Calculated properties

Crystal	Symmetry	Method	Ideal switching field [MV/cm]
MoO₃·H₂O	Cmc2₁, #36	a switching path (energies and Berry phases in r2SCAN+D4)	8.8
Sr₂DyNbO₆	P2₁/c, #14	a symmetry test for polarity (on r2SCAN's structure)	0.0